Formula, Space group, Case, Functional, Result
KNaScInO4, R3m, "wavelength: 248, thickness: 2000, diameter: 50, bias: 3, gap: HSE06, bands: semilocal", "a photodiode's simulation (drift-diffusion, with HSE06's gap and AMSET on r²SCAN's bands)", photodiode bandwidth 4.24 GHz; quantum efficiency at 248 nm 100 %; bandwidth-efficiency product 4.24 GHz; saturation current density 436.3 A/cm²
α-strontium cyanamide, -, -, "a photodiode's simulation (drift-diffusion, with HSE06's gap and AMSET on r²SCAN's bands)", photodiode bandwidth 1.27 GHz; bandwidth-efficiency product 1.27 GHz; saturation current density 66.54 A/cm²; quantum efficiency at 193 nm 100 %
Bi2SnS4, P63mc, "wavelength: 940, thickness: 800, diameter: 10, bias: 2.8, gap: HSE06, bands: hse06", "a photodiode's simulation (drift-diffusion, with HSE06's gap and carriers and r²SCAN+rVV10's spectrum)", photodiode bandwidth 11.13 GHz; quantum efficiency at 940 nm 98 %; bandwidth-efficiency product 10.95 GHz; saturation current density 13613.6 A/cm²
ZnAs, Pbca, "wavelength: 850, thickness: 600, diameter: 5, bias: 1.2, gap: HSE06, bands: hse06", "a photodiode's simulation (drift-diffusion, with HSE06's gap and carriers and r²SCAN's spectrum)", photodiode bandwidth 46.93 GHz; quantum efficiency at 850 nm 85 %; bandwidth-efficiency product 40.05 GHz; saturation current density 23465.4 A/cm²